DFT results

Compound	Space group	Theory	Result
Li2PbSiO4	I-42m	r2SCAN	volume of the unit cell (Z = 2) 183.7 Å³
Cs2AgIBr2	Pnma	HSEsol	volume of the unit cell (24 atoms) 966.5 Å³
InYS2	Cmme	SevenNet-0 (machine-learned potential)	volume of the unit cell (Z = 4) 372.2 Å³; volume per atom 23.26 Å³
YbBr2 (ytterbium(II) bromide)	P42/mnm	r2SCAN	volume of the unit cell (6 atoms) 201.5 Å³
ordered Ga2.5Al0.5N2As	Cm	LDA	volume of the unit cell 337.6 Å³; number of atoms in the cell 24
SiO2 (silica)	P6322	PBEsol	volume of the unit cell (12 atoms) 192.0 Å³; volume per atom 16.00 Å³
RuAl2	I4/mmm	r2SCAN	volume of the unit cell 82.31 Å³; number of atoms in the cell 6
Sc2PSe	P4/mmm	LDA	volume of the unit cell 72.93 Å³; number of atoms in the cell 4
Li2In2GeSe6	Cc	optB88-vdW	volume of the unit cell 1160 Å³; number of atoms in the cell 44
Tl3GeTe3	P-1	r2SCAN	volume of the unit cell (Z = 4) 994.8 Å³; volume per atom 35.53 Å³
Re4S4Se3Te	P3m1	PBE+D3(BJ)	volume of the unit cell 224.4 Å³; number of atoms in the cell 12
TiGe2O6	C222	r2SCAN	volume of the unit cell (18 atoms) 318.4 Å³; volume per atom 17.69 Å³